Calculated properties

## TaPd2Zn (P4/mmm)
PBEsol results
lowest optical-branch frequency at the BZ center (negative for an imaginary mode): 115.8 cm-1
phonon resistivity ρph perpendicular to c at T = 300 K: 10.97 micro-ohm cm
ρph(300 K) along c: 9.944 micro-ohm cm
electron-phonon coupling parameter: 0.290
electronic MFP λe (T = 300 K): 10.61 nm

## SrPd9Ga3 (C2/m)
r2SCAN results
EFG Vzz (Sr): -1.28 ×10²¹ V/m²
EFG asymmetry parameter η at the Sr site: 0.15
abs(CQ) for Sr: 9.43 MHz
maximum strontium nuclear quadrupole resonance (NQR) frequency: 1.57 MHz

## Cu3SnP7 (P21/m)
r2SCAN results
hull distance: 18 meV per atom
E_coh: 3.67 eV per atom
density: 4.50 g/cm³
ΔHf (incl. SOC): -0.153 eV per atom

## Fe2Ni2Pd2Pt (C2/m)
r2SCAN results
dNN(Fe–Ni): 2.45 Å
dNN(Ni–Pd): 2.58 Å
dNN(Fe–Pt): 2.64 Å

## ordered Cd0.2Zn0.8S (P3m1)
HSE06 results
lattice thermal conductivity along the a axis at 300 K from the Boltzmann transport equation with HSE06: 14.20 W/m-K
b-axis lattice thermal conductivity at 300 K (HSE06, phonon BTE): 14.20 W/m-K
phonon thermal conductivity along c at 300 K from Boltzmann transport calculations with the HSE06 hybrid functional: 8.30 W/m-K
phonon mean free path at 50% cumulative lattice thermal conductivity at 300 K (BTE, HSE06): 183.8 nm
orientation-averaged phonon thermal conductivity at 300 K excluding phonon-isotope scattering (BTE with the HSE06 hybrid functional): 12.93 W/m-K
Γ_4ph/Γ_total of heat-carrying modes (300 K, BTE, HSE06): 20.0 %

## Sc5Au2In4 (Pbam)
r2SCAN results
Sc 3d orbital occupancy per atom: 1.9
occupied Sc 3d band centre relative to EF: -1.95 eV
Au 5d orbital occupancy per atom: 9.5
occupied Au 5d band centre relative to EF: -5.59 eV
In 5s orbital occupancy per atom: 1.2
occupied In 5s band centre relative to EF: -6.02 eV

## Ca2Au5Zn12 (R-3m)
r2SCAN results
resistivity–mean free path product along the worst axis: 18.7 ×10⁻¹⁶ Ω m²

## Sr4Mn2O7 (P21/c)
r²SCAN+U results
net magnetization: 0.0 μB/atom

## KTaS5 (P21/c)
r²SCANh results
total (electronic + ionic) dielectric constant: 9

## Y3Ru2Sn3 (C2/m)
r2SCAN results
CIELAB lightness L*: 77
a*: 0.00
b*: 2
C*ab: 2

## Ba5Ir2O9 (P321)
r2SCAN results
elastic modulus c11: 128 GPa
elastic modulus c12: 56.5 GPa
elastic modulus c13: 50.3 GPa
elastic modulus c33: 212 GPa
elastic modulus c44: 27.4 GPa
elastic modulus c14: 0.8 GPa

## SrRh6SiP3 (P-6m2)
r2SCAN results
Sr 4d partial density of states at the Fermi level per eV per Sr atom: 0.20
Rh 4d partial density of states at the Fermi level per eV per Rh atom: 0.55
Si 3p partial density of states at the Fermi level per eV per Si atom: 0.13
P 3p partial density of states at the Fermi level per eV per P atom: 0.27

## Sr6Sc2Al4O15 (C2), N on O's site, site 4c at 0.24 0.3 0.23, in the growth that favours it most
r²SCAN with HSE06 band edges results
formation energy at the VBM for charge state 0: 2.11 eV
formation energy at the VBM for charge state -1: 4.53 eV

## Na2Sn(OH)6 (R-3)
HSE06 results
calculated bandgap in the monolayer limit: 5.66 eV

## BaSrSbCl (R3m)
PBEsol results
remark: doubtful
total (electronic + ionic) dielectric constant: 19

## Ag3AsO4 (P-43n)
r2SCAN results
density: 6.64 g/cm³
lab value: density 6.66 g/cm³ (298 K)